Simulation summary

GaSCl (R3m, rhombohedral)
functional: rev-vdW-DF2
unit cell volume (hexagonal axes): 210.5 Å³
number of atoms in the cell: 9
volume per atom: 23.39 Å³

NaSrSn3GeAs4 (R3m)
functional: r2SCAN+rVV10
unit cell volume (hexagonal axes): 763.8 Å³
number of formula units Z: 3

bismuth tungstate (Bi2WO6) (Pca21, orthorhombic)
functional: optB88-vdW
unit cell volume (36 atoms): 501.5 Å³

BaNbBiO6 (P312)
functional: HSE06 hybrid DFT
unit cell volume (Z = 1): 148.7 Å³

VSnTe4 (P-3m1, trigonal)
functional: PBE+D3(BJ)
volume of the conventional unit cell (12 atoms): 326.9 Å³
volume per atom: 27.24 Å³

MgLaAgSi2 (I-4m2, tetragonal)
functional: r2SCAN+SOC
unit cell volume: 204.1 Å³
number of atoms in the cell: 10

SrAlF6 (Fm-3m, cubic)
functional: r2SCAN meta-GGA
unit cell volume (Z = 4): 594.9 Å³

Ir2PtNiSi4 (Amm2, orthorhombic)
functional: r2SCAN meta-GGA
unit cell volume (16 atoms): 212.1 Å³